Calculated properties

We ran GGA-PBEsol on BaZr3O6 in P4/mmm and found that its unit cell volume is 139.5 Å³ and its number of atoms in the cell is 10.

When MoPb2 in P6_422, hexagonal is calculated with EAM (force field), the unit cell volume is 229.3 Å³ and the number of atoms in the cell is 9.

When TaNbS2Cl6 in P-1 is calculated with r²SCAN+rVV10, the unit cell volume is 505.8 Å³ and the number of atoms in the cell is 20.

When LaAgOSe in P4/nmm, tetragonal is calculated with r²SCAN+D3(BJ)-ATM, the unit cell volume is 158.4 Å³, the number of formula units Z is 2 and the volume per atom is 19.80 Å³.

We ran r²SCAN on ordered Zn0.75Cd0.25O in P-43m, cubic and found that its unit cell volume (8 atoms) is 103.3 Å³ and its volume per atom is 12.92 Å³.

We ran AM05 on BaCu2O2 in I41/amd and found that its unit cell volume is 324.3 Å³ and its number of atoms in the cell is 20.

We ran r²SCAN+D3(BJ)-ATM on rock-salt TaC in Fm-3m and found that its unit cell volume is 88.37 Å³, its number of formula units Z is 4 and its volume per atom is 11.05 Å³.

We ran r²SCAN on Sn4SPoTe2 in Fmm2, orthorhombic and found that its unit cell volume is 1033 Å³ and its number of formula units Z is 4.

We ran PBE+U on SnNiBO4 in Cmce, orthorhombic and found that its unit cell volume (Z = 8) is 645.1 Å³.

We ran r²SCAN on Ca2Nb2O7 in Cc and found that its unit cell volume is 1139 Å³ and its number of atoms in the cell is 88.

We ran HSE on Pb6Te3SeS2 in Pmmm, orthorhombic and found that its unit cell volume is 373.3 Å³, its number of formula units Z is 1 and its volume per atom is 31.11 Å³.

We ran r²SCAN on YPd in Pnma, orthorhombic and found that its unit cell volume is 178.2 Å³, its number of atoms in the cell is 8 and its volume per atom is 22.28 Å³.

When ordered HfS0.5Se1.5 in Pmn2_1, orthorhombic is calculated with r²SCAN+D3(BJ), the unit cell volume is 298.6 Å³, the number of atoms in the cell is 12 and the volume per atom is 24.88 Å³.

We ran MACE-MPA-0 (machine-learned potential) on MnFe2Si in R-3m, rhombohedral and found that its unit cell volume (hexagonal axes, Z = 3) is 130.2 Å³.

When CaAuSb in P6_3mc, hexagonal is calculated with r²SCAN, the unit cell volume is 150.8 Å³ and the number of formula units Z is 2.

When In4SbAs3 in P-43m, cubic is calculated with r²SCAN+rVV10, the unit cell volume is 237.8 Å³ and the number of formula units Z is 1.